DFT results

| formula | symmetry | system | theory | remark | result | expt. |
|---|---|---|---|---|---|---|
| a-Al-Hf-Si-O-N (cation ratio Al:Hf:Si = 66:28:6, N/(N+O) = 0.18) | - | - | r2SCAN+rVV10 | a learned potential made the glass | volumetric mass density 5.360 g/cm^3; tensile modulus 157.120 GPa; average coordination number of the cations 4.890; mean nearest-neighbour bond distance 1.917 Å; energy of formation ΔEf -2.960 eV atom⁻¹ | - |
| tetragonal YSc4 | I4/mmm, tetragonal | - | r2SCAN | - | ρ_calc 3.31 g/cm^3 | - |
| amorphous Hf82Mg13La5 oxide | - | - | r2SCAN+rVV10 | a learned potential made the glass | volumetric mass density 8.799 g/cm^3; tensile modulus 146.419 GPa; average coordination number of the cations 6.230; mean nearest-neighbour bond distance 2.122 Å; energy of formation ΔEf -3.670 eV atom⁻¹ | - |
| ZrBeB | P63/mmc | - | r2SCAN | - | ρ_calc 5.24 g/cm^3; energy relative to the most stable decomposition products 20 meV per atom; cohesive energy 5.86 eV atom⁻¹; electronic density of states at the Fermi level N(EF) 0.36 per eV per atom | - |
| a-HfNbOx (Hf:Nb = 70:30) | - | - | r2SCAN+rVV10 | a learned potential made the glass | volumetric mass density 7.812 g/cm^3; tensile modulus 132.029 GPa; average coordination number of the cations 6.396; mean nearest-neighbour bond distance 2.076 Å; energy of formation ΔEf -3.436 eV atom⁻¹ | - |
| Mg3Sb2 | Ia-3 | - | r2SCAN | - | ρ_calc 3.56 g/cm^3; energy relative to the most stable decomposition products -120 meV per atom; cohesive energy 2.56 eV atom⁻¹ | Mg3Sb2 (P-3m1): density 3.99 g/cm³ |
| Ba3Ga4Sn4 | Immm | - | r2SCAN | - | ρ_calc 5.91 g/cm^3 | - |
| a-SiAlTiOx (Si:Al:Ti = 65:27:8) | - | - | a learned potential | - | volumetric mass density 2.351 g/cm^3; total atom concentration 68.501 atoms/nm³; average coordination number of the cations 4.088 | - |
| Nd2As4O9 | P-1 | - | r2SCAN | - | ρ_calc 5.10 g/cm^3; energy relative to the most stable decomposition products -5 meV per atom | - |
| monoclinic Mg4(BH4)(BO3)2F | C2/c, monoclinic | - | r2SCAN+rVV10 | - | ρ_calc 1.70 g/cm^3; energy relative to the most stable decomposition products 75 meV per atom; cohesive energy 5.09 eV atom⁻¹ | - |
| ZrTi2Te | Cmcm | - | r2SCAN | - | ρ_calc 6.57 g/cm^3; energy relative to the most stable decomposition products 4 meV per atom; cohesive energy 4.85 eV atom⁻¹; electronic density of states at the Fermi level N(EF) 0.59 per eV per atom | - |
| monoclinic Nb2BiS6 | C2/m, monoclinic | - | r2SCAN | - | ρ_calc 4.592 g/cm^3; average nearest-neighbor distance ⟨dNN⟩ 2.453 Å; lattice parameter along the a axis 11.61 Å; lattice constant b 4.826 Å; lattice constant c 8.427 Å; conventional unit-cell parameter β 115.9 degrees | - |
| amorphous lanthanum aluminum oxide (La0.89Al0.11O1.5) | - | - | r2SCAN+rVV10 | a learned potential made the glass | density d 6.00 g/cm^3 | - |
| cubic Zn2V2O7 | Fd-3m, cubic | - | r2SCAN | - | ρ_calc 5.08 g/cm^3; energy relative to the most stable decomposition products 209 meV per atom; cohesive energy 4.96 eV atom⁻¹ | - |
| rhombohedral In7Si | R-3m, rhombohedral | - | r2SCAN | - | ρ_calc 6.52 g/cm^3; cohesive energy 2.67 eV atom⁻¹; electronic density of states at the Fermi level N(EF) 0.34 per eV per atom | - |
| arsenopyrite-type RhSb2 | - | - | rev-vdW-DF2 | - | ρ_calc 8.60 g/cm^3; energy relative to the most stable decomposition products -46 meV per atom; electronic density of states at the Fermi level N(EF) 0.05 per eV per atom | density 8.89 g/cm³ (X-ray density) |
| tetragonal Ba2YTaO6 | - | - | r2SCAN | - | ρ_calc 7.05 g/cm^3; energy relative to the most stable decomposition products -85 meV per atom; cohesive energy 6.80 eV atom⁻¹ | - |
| La4Au | C2/m | - | PBEsol | - | ρ_calc 8.06 g/cm^3; energy relative to the most stable decomposition products 53 meV per atom; electronic density of states at the Fermi level N(EF) 1.24 per eV per atom | - |
| a-(Hf0.82Zr0.18)O2 | - | - | r2SCAN+rVV10 | a learned potential made the glass | density d 8.80 g/cm^3 | - |
| orthorhombic AuTaWO6 | C2221, orthorhombic | - | r2SCAN | - | ρ_calc 8.90 g/cm^3; energy relative to the most stable decomposition products 59 meV per atom; cohesive energy 6.23 eV atom⁻¹ | - |
| cubic TiW3N4 | Pm-3m, cubic | - | r2SCAN | elastically unstable | ρ_calc 13.6 g/cm^3 | - |
| a-ZnHfGaOx (Zn:Hf:Ga = 50:30:20) | - | - | r2SCAN+rVV10 | a learned potential made the glass | volumetric mass density 6.866 g/cm^3; tensile modulus 104 GPa; average coordination number of the cations 4.83; mean nearest-neighbour bond distance 2.007 Å; energy of formation ΔEf -2.44 eV atom⁻¹ | - |
| monoclinic Ba2CuP2 | C2/m, monoclinic | - | vdW-DF-cx | - | ρ_calc 4.97 g/cm^3; electronic density of states at the Fermi level N(EF) 0.24 per eV per atom | - |
| hexagonal Mn2V3O8 | P63, hexagonal | - | r2SCAN+U | - | ρ_calc 4.49 g/cm^3; energy relative to the most stable decomposition products 38 meV per atom | - |
| rhombohedral LiPt2 | R-3m, rhombohedral | - | rev-vdW-DF2 | - | ρ_calc 15.22 g/cm^3; energy relative to the most stable decomposition products 141 meV per atom; electronic density of states at the Fermi level N(EF) 0.64 per eV per atom | - |
| monoclinic CaC2-III | - | - | r2SCAN | - | ρ_calc 2.19 g/cm^3; energy relative to the most stable decomposition products 92 meV per atom | density 2.17 g/cm³ (III, X-ray density) |
| Pd3InSn2 | P6/mmm | P6/mmm order with 30% unlike pairs | r2SCAN | - | ρ_calc 9.159 g/cm^3; average nearest-neighbor distance ⟨dNN⟩ 2.761 Å; lattice parameter along the a axis 5.646 Å; lattice constant c 8.821 Å | - |
| orthorhombic InVO4 | Cmcm, orthorhombic | - | r2SCAN | - | ρ_calc 4.69 g/cm^3; energy relative to the most stable decomposition products -44 meV per atom; cohesive energy 5.35 eV atom⁻¹ | InVO4 (phase not stated): density 4.61 g/cm³ (crystalline phase) |
| triclinic Na3CaFeO4 | P-1, triclinic | - | r2SCAN+U | - | ρ_calc 3.04 g/cm^3; energy relative to the most stable decomposition products 40 meV per atom | - |
| amorphous Co–Fe–B alloy (64 at.% Co, 26 at.% Fe and 10 at.% B) | - | - | r2SCAN | a learned potential made the glass; some cells are partly ordered | density d 8.28 g/cm^3 | - |
| orthorhombic VCoGe | Pnma, orthorhombic | - | r2SCAN | - | ρ_calc 7.79 g/cm^3; energy relative to the most stable decomposition products 97 meV per atom; cohesive energy 4.70 eV atom⁻¹; electronic density of states at the Fermi level N(EF) 0.25 per eV per atom | - |
| monoclinic GeTeSe4 | P21/m, monoclinic | - | r2SCAN+rVV10 | - | ρ_calc 5.18 g/cm^3; energy relative to the most stable decomposition products 29 meV per atom; cohesive energy 3.02 eV atom⁻¹ | - |